Computed values

At the r²SCAN level, chalcopyrite lithium gallium telluride (carriers: holes, per-atom: 0.1) shows a superconducting temperature with 0.1 holes per atom in r2SCAN of 2.4 K, a superconducting temperature by anisotropic theory with 0.1 holes per atom in r2SCAN of 2.5 K, an electron-phonon coupling λ with 0.1 holes per atom in r2SCAN of 0.81 and a logarithmic mean energy of the phonons that couple with 0.1 holes per atom in r2SCAN of 5.1 meV.